DFT results

amorphous 85Al2O3–15La2O3 (mol%) by r²SCAN+rVV10 (remark: a learned potential made the glass) => density 3.78 g/cm³
amorphous Si67Ba33 oxide by r²SCAN+rVV10 (remark: a learned potential made the glass) => density 3.705 g/cm³, Young's modulus 58.799 GPa, mean coordination of the cations 5.250, mean bond length 2.212 Å, formation energy -3.134 eV/atom